Simulation summary

Formula  Theory  Remark  Result  experiment
interface of β-Al1.25In0.25Ga0.5O3 with β-In0.25Ga1.75O3, strained to β-Ga2O3 (−201)  a dielectric-dependent hybrid+SOC  this method failed a lab check: barrier for holes  VBM of β-Al1.25In0.25Ga0.5O3 relative to β-In0.25Ga1.75O3 -0.293 eV  -
interface of MgS with Ge, strained to Ge (110)  HSE06+SOC  -  VBM of MgS relative to Ge -3.32 eV; theoretical Eg(MgS) 4.53 eV; theoretical Eg(Ge) 0.716 eV  -
interface of β-Al0.5Ga1.5O3 with β-Al1.5In0.25Ga0.25O3, strained to β-Al0.5Ga1.5O3 (−201)  a dielectric-dependent hybrid+SOC  this method failed a lab check: barrier for holes  VBM of β-Al0.5Ga1.5O3 relative to β-Al1.5In0.25Ga0.25O3 0.112 eV  -
interface of KTaO3 with Ba0.5Sr0.5Hf0.75Ti0.25O3, strained to KTaO3 (001)  a dielectric-dependent hybrid+SOC  -  VBM of KTaO3 relative to Ba0.5Sr0.5Hf0.75Ti0.25O3 0.129 eV; theoretical Eg(KTaO3) 3.775 eV; theoretical Eg(Ba0.5Sr0.5Hf0.75Ti0.25O3) 4.690 eV  -
interface of β-Al0.5In0.25Ga1.25O3 with β-Al1.25In0.25Ga0.5O3, strained to β-Ga2O3 (010)  a dielectric-dependent hybrid+SOC  this method failed a lab check: barrier for holes  VBM of β-Al0.5In0.25Ga1.25O3 relative to β-Al1.25In0.25Ga0.5O3 0.223 eV  -
interface of Ge with In0.125Ga0.875As0.5625P0.4375, strained to Ge (110)  HSE06+SOC  -  VBM of Ge relative to In0.125Ga0.875As0.5625P0.4375 0.724 eV; theoretical Eg(Ge) 0.716 eV; theoretical Eg(In0.125Ga0.875As0.5625P0.4375) 1.530 eV  -
In0.125Al0.875P0.8125Sb0.1875/Ge on GaAs(110)  HSE06+SOC  -  VBM of In0.125Al0.875P0.8125Sb0.1875 relative to Ge -1.098 eV; theoretical Eg(In0.125Al0.875P0.8125Sb0.1875) 1.743 eV; theoretical Eg(Ge) 0.711 eV  -
In0.75Al0.25P/Si0.03125Ge0.96875 on Ge(110)  HSE06+SOC  -  VBM of In0.75Al0.25P relative to Si0.03125Ge0.96875 -0.981 eV; theoretical Eg(In0.75Al0.25P) 1.922 eV; theoretical Eg(Si0.03125Ge0.96875) 0.724 eV  -
interface of Ba0.5Pb0.5HfO3 with BaSn0.25Ge0.75O3, strained to LaScO3 (001)  a dielectric-dependent hybrid+SOC  -  VBM of Ba0.5Pb0.5HfO3 relative to BaSn0.25Ge0.75O3 0.396 eV; theoretical Eg(Ba0.5Pb0.5HfO3) 3.998 eV; theoretical Eg(BaSn0.25Ge0.75O3) 1.711 eV  -
interface of GaN with AlN, strained to GaN (0001)  HSE06+SOC  this method failed a lab check: barrier for holes  VBM of GaN relative to AlN 0.494 eV  the interface of GaN with AlN: valence band offset = 0.57 eV (in size, listed as AlN/GaN, c-sapphire substrate)
ZnSe/GaAs on Ge(110)  HSE06+SOC  -  VBM of ZnSe relative to GaAs -0.956 eV; theoretical Eg(ZnSe) 2.319 eV; theoretical Eg(GaAs) 1.306 eV  the interface of GaAs with ZnSe: valence band offset = 0.96 eV (in size, (110) face, ZnSe grown on GaAs at 300 C, XPS)
interface of β-In0.25Ga1.75O3 with β-AlGaO3, strained to β-Al0.5In0.25Ga1.25O3 (010)  a dielectric-dependent hybrid+SOC  this method failed a lab check: barrier for holes  VBM of β-In0.25Ga1.75O3 relative to β-AlGaO3 -0.0337 eV  -
MgSe/In0.9375Al0.0625As0.6875P0.3125 on MgSe(110)  HSE06+SOC  -  VBM of MgSe relative to In0.9375Al0.0625As0.6875P0.3125 -1.763 eV; theoretical Eg(MgSe) 3.523 eV; theoretical Eg(In0.9375Al0.0625As0.6875P0.3125) 0.780 eV  -
interface of BaZrO3 with Sr0.5Pb0.5Hf0.75Sn0.25O3, strained to LaInO3 (001)  a dielectric-dependent hybrid+SOC  -  VBM of BaZrO3 relative to Sr0.5Pb0.5Hf0.75Sn0.25O3 -0.924 eV; theoretical Eg(BaZrO3) 5.265 eV; theoretical Eg(Sr0.5Pb0.5Hf0.75Sn0.25O3) 4.449 eV  -
interface of La0.5Y0.5LuO3 with LaSc0.75In0.25O3, strained to LaSc0.75In0.25O3 (001)  a dielectric-dependent hybrid+SOC  -  VBM of La0.5Y0.5LuO3 relative to LaSc0.75In0.25O3 0.415 eV; theoretical Eg(La0.5Y0.5LuO3) 6.440 eV; theoretical Eg(LaSc0.75In0.25O3) 6.370 eV  -
LaAlO3/La0.5Y0.5AlO3 on LaAlO3(001)  a dielectric-dependent hybrid+SOC  -  VBM of LaAlO3 relative to La0.5Y0.5AlO3 0.127 eV; theoretical Eg(LaAlO3) 5.680 eV; theoretical Eg(La0.5Y0.5AlO3) 6.616 eV  -
Ba0.5Pb0.5HfO3/Sr0.5Pb0.5HfO3 on Sr0.5Pb0.5HfO3(001)  a dielectric-dependent hybrid+SOC  -  VBM of Ba0.5Pb0.5HfO3 relative to Sr0.5Pb0.5HfO3 -0.285 eV; theoretical Eg(Ba0.5Pb0.5HfO3) 4.37 eV; theoretical Eg(Sr0.5Pb0.5HfO3) 4.27 eV  -
interface of Al0.375Ga0.625As with ZnSe, strained to GaAs (110)  HSE06+SOC  -  VBM of Al0.375Ga0.625As relative to ZnSe 0.809 eV; theoretical Eg(Al0.375Ga0.625As) 1.81 eV; theoretical Eg(ZnSe) 2.32 eV  -
interface of SrSnO3 with SrTiO3, strained to KTaO3 (001)  a dielectric-dependent hybrid+SOC  -  VBM of SrSnO3 relative to SrTiO3 -1.055 eV; theoretical Eg(SrSnO3) 4.530 eV; theoretical Eg(SrTiO3) 3.371 eV  -
interface of K0.5Na0.5NbO3 with K0.5Ag0.5NbO3, strained to SrTiO3 (001)  a dielectric-dependent hybrid+SOC  -  VBM of K0.5Na0.5NbO3 relative to K0.5Ag0.5NbO3 -0.476 eV; theoretical Eg(K0.5Na0.5NbO3) 3.110 eV; theoretical Eg(K0.5Ag0.5NbO3) 2.588 eV  -
interface of In0.5Al0.5P with In0.125Al0.375Ga0.5As, strained to GaAs (110)  HSE06+SOC  -  VBM of In0.5Al0.5P relative to In0.125Al0.375Ga0.5As -0.629 eV; theoretical Eg(In0.5Al0.5P) 2.168 eV; theoretical Eg(In0.125Al0.375Ga0.5As) 1.700 eV  -
interface of Ba0.5Pb0.5SnO3 with SrSnO3, strained to SrSnO3 (001)  a dielectric-dependent hybrid+SOC  -  VBM of Ba0.5Pb0.5SnO3 relative to SrSnO3 0.622 eV; theoretical Eg(Ba0.5Pb0.5SnO3) 3.112 eV; theoretical Eg(SrSnO3) 4.281 eV  -
interface of Na0.5Ag0.5NbO3 with K0.5Na0.5SbO3, strained to Na0.5Ag0.5NbO3 (001)  a dielectric-dependent hybrid+SOC  -  VBM of Na0.5Ag0.5NbO3 relative to K0.5Na0.5SbO3 1.350 eV; theoretical Eg(Na0.5Ag0.5NbO3) 2.486 eV; theoretical Eg(K0.5Na0.5SbO3) 2.544 eV  -
Sr0.5Ca0.5Zr0.5Ti0.5O3/KTa0.75Nb0.25O3 on SrTiO3(001)  a dielectric-dependent hybrid+SOC  -  VBM of Sr0.5Ca0.5Zr0.5Ti0.5O3 relative to KTa0.75Nb0.25O3 -0.0340 eV; theoretical Eg(Sr0.5Ca0.5Zr0.5Ti0.5O3) 4.66 eV; theoretical Eg(KTa0.75Nb0.25O3) 3.55 eV  -
interface of MgS0.5Se0.25Te0.25 with InP, strained to InP (110)  HSE06+SOC  -  VBM of MgS0.5Se0.25Te0.25 relative to InP -0.812 eV; theoretical Eg(MgS0.5Se0.25Te0.25) 3.06 eV; theoretical Eg(InP) 1.38 eV  -
interface of In0.4375Al0.5625As0.4375P0.5625 with In0.3125Ga0.6875As, strained to GaAs (001)  HSE06+SOC  -  VBM of In0.4375Al0.5625As0.4375P0.5625 relative to In0.3125Ga0.6875As -0.629 eV; theoretical Eg(In0.4375Al0.5625As0.4375P0.5625) 2.004 eV; theoretical Eg(In0.3125Ga0.6875As) 0.878 eV  -
interface of Cd0.0625Mg0.9375Se0.6875Te0.3125 with InAs, strained to InAs (110)  HSE06+SOC  -  VBM of Cd0.0625Mg0.9375Se0.6875Te0.3125 relative to InAs -1.18 eV; theoretical Eg(Cd0.0625Mg0.9375Se0.6875Te0.3125) 2.75 eV; theoretical Eg(InAs) 0.300 eV  -
interface of PbSn0.25Ti0.75O3 with AgNbO3, strained to AgNbO3 (001)  a dielectric-dependent hybrid+SOC  -  VBM of PbSn0.25Ti0.75O3 relative to AgNbO3 0.164 eV; theoretical Eg(PbSn0.25Ti0.75O3) 2.561 eV; theoretical Eg(AgNbO3) 2.263 eV  -
interface of Al0.125Ga0.875N with AlN, strained to AlN (0001)  HSE06+SOC  this method failed a lab check: barrier for holes  VBM of Al0.125Ga0.875N relative to AlN 0.778 eV  -
interface of Zn0.9375Cd0.0625S0.25Se0.75 with AlP, strained to GaAs0.5P0.5 (110)  HSE06+SOC  -  VBM of Zn0.9375Cd0.0625S0.25Se0.75 relative to AlP -0.0959 eV; theoretical Eg(Zn0.9375Cd0.0625S0.25Se0.75) 2.42 eV; theoretical Eg(AlP) 2.17 eV  -
interface of β-Al0.5In0.25Ga1.25O3 with β-In0.25Ga1.75O3, strained to β-Ga2O3 (−201)  a dielectric-dependent hybrid+SOC  this method failed a lab check: barrier for holes  VBM of β-Al0.5In0.25Ga1.25O3 relative to β-In0.25Ga1.75O3 -0.001 eV  -
interface of β-Al0.5Ga1.5O3 with β-Al0.75Ga1.25O3, strained to β-Ga2O3 (001)  a dielectric-dependent hybrid+SOC  this method failed a lab check: barrier for holes  VBM of β-Al0.5Ga1.5O3 relative to β-Al0.75Ga1.25O3 0.0936 eV  -